Computed values

Within r²SCAN+rVV10, amorphous Zr₀.₆Sr₀.₄O₁.₆ (remark: a learned potential made the glass) is found to have a cv (harmonic, 500 K) of 0.513 J g⁻¹ K⁻¹ and a cv (harmonic, 600 K) of 0.527 J g⁻¹ K⁻¹.